{"compound": "CoAl2", "space_group": "P-3m1", "method": "MEAM (force field)", "remark": "doubtful: it relaxed to a cell whose proportions differ from the given one's by over 8%", "cell volume (Z = 1) [Å³]": 41.71, "volume per atom [Å³]": 13.90}
{"compound": "NaCaFeReO6", "space_group": "P21", "method": "r2SCAN", "unit-cell volume [Å³]": 223.0, "number of atoms in the cell": 20}
{"compound": "tetragonal SrHfO3", "space_group": "I4/mcm", "method": "MACE-MPA-0 (machine-learned potential)", "unit cell volume (20 atoms) [Å³]": 278.9}
{"compound": "Sr3Cd2SnGe", "space_group": "C2/m", "method": "PET-OMat-S (machine-learned potential)", "cell volume (Z = 4) [Å³]": 911.4, "volume per atom [Å³]": 32.55}
{"compound": "TlMnF4", "space_group": "C2/c", "method": "PBE", "volume of the unit cell (Z = 4) [Å³]": 398.6}
{"compound": "Cu3Ni", "space_group": "Pm-3m", "method": "PBEsol", "unit cell volume [Å³]": 44.21, "number of atoms in the cell": 4}
{"compound": "Ta4N", "space_group": "Pm-3m", "method": "PBEsol", "unit-cell volume [Å³]": 76.84, "number of atoms in the cell": 5, "volume per atom [Å³]": 15.37}
{"compound": "Zr4VC3N2", "space_group": "R-3m", "method": "PBEsol", "unit cell volume (hexagonal axes) [Å³]": 347.1, "number of atoms in the cell": 30, "volume per atom [Å³]": 11.57}